- HfMo4N5 (space group C2/m): SevenNet-l3i5 (machine-learned potential) volume of the unit cell 217.5 Å³, number of atoms in the cell 20, volume per atom 10.88 Å³